Simulation summary

Ti2B [R3m] was studied in PBEsol, where its formation energy equals -0.5 eV/atom.
La2Ir3Al [R-3m] was studied in r2SCAN, where its formation energy equals -0.9 eV/atom.